Computed values

At the TASK level, Cu2ZnSiSe2S2 in Pmn21 shows a calculated excess of the least direct gap over the band gap in TASK of 0.00 eV.
According to r2SCAN+rVV10, a Mo (100) contact to 1L-HfS2 (remark: the sheet didn't stay whole) has a unrelaxed work of separation of 2.73 J/m², a spacing of 1.60 Å, a work function of the contact of 3.89 eV and a change of vacuum level on adding the sheet of 1.20 eV.